## In-Sc-Ti-Ag compound In$_{2}$Sc$_{5}$TiAg$_{4}$ (I4/mmm, No. 139)
HISS results
remark: another spin order may be lower
magnetic moment per formula unit: 2.32 μB